First-principles data

Q: What does r²SCAN give for YPdCd2 (Cmcm)?
A: The shear modulus is 30 GPa and the Young's modulus is 80 GPa.